We ran DFT-PBE on EuBe3O4 in P-62c and found that its net magnetic moment is 7.00 μB per formula unit.
We ran DFT-HSE06 on EuGa4 in I4/mmm and found that its net magnetic moment is 6.98 μB per formula unit.
When LiNbN2 (lithium niobium nitride) in P2/m is calculated with r²SCAN+rVV10, the net magnetic moment is 0.00 μB per formula unit.
When Ni2HfO5 (nickel hafnium oxide) in Pbam is calculated with DFT-HSE06, the net magnetic moment is 0.00 μB per formula unit.
We ran r²SCAN+U on Ca2MnPaO6 in P21/c and found that its net magnetic moment is 0.00 μB per formula unit.
We ran DFT-r2SCAN on ScCu6Si2 in P4/mmm and found that its net magnetic moment is 0.00 μB per formula unit.
When rock salt chromium nitride in Fm-3m is calculated with DFT (LDA) (remark: not the ground state), the net magnetic moment is 1.43 μB per formula unit.
When Mg3WNi12 intermetallic in P4/mmm is calculated with PBEsol+SOC (remark: another spin order may be lower), the net magnetic moment is 2.37 μB per formula unit.
We ran DFT-PBE on MnFeNi4Pd2 intermetallic in P-4m2 (remark: another spin order may be lower) and found that its net magnetic moment is 9.96 μB per formula unit.
When MnPS3 (manganese phosphorus trisulfide) in C2/m is calculated with rev-vdW-DF2 (remark: not the ground state), the net magnetic moment is 4.92 μB per formula unit.
When Mg4Se3S in R3m is calculated with r²SCAN+rVV10, the net magnetic moment is 0.00 μB per formula unit.
We ran DFT-r2SCAN on ReMn3B4 (rhenium manganese boride) in Pm and found that its net magnetic moment is 7.72 μB per formula unit.
When CeTh2B6C3 in R-3m is calculated with DFT-r2SCAN, the net magnetic moment is 0.00 μB per formula unit.
When Cd3TeS2 in Fdd2 is calculated with DFT-HSE06, the net magnetic moment is 0.00 μB per formula unit.
When WCo7 intermetallic in Fm-3m is calculated with DFT-r2SCAN, the net magnetic moment is 8.82 μB per formula unit.
We ran DFT-PBEsol on PbFe2O4 (lead iron oxide) in Ama2 (remark: not the ground state) and found that its net magnetic moment is 9.90 μB per formula unit.